Computed values

Task: estimate the r²SCAN result for ZnCa₄O₅ (space group I4, no. 79) (remark: signs depend on the cell's orientation).
Answer: clamped-ion electro-optic coefficient r33 -0.96 pm/V, clamped-ion electro-optic coefficient r51 0.06 pm/V, clamped-ion electro-optic coefficient r41 0.00 pm/V and clamped-ion electro-optic coefficient r13 0.06 pm/V